Simulation summary

orthorhombic calcium tin oxide Ca2SnO4 in Imma
functional: r2SCAN
effective longitudinal optical phonon frequency: 68 meV

SrLa2Te4 in I-42d
functional: r2SCAN+rVV10 and r2SCAN
effective longitudinal optical phonon frequency: 19 meV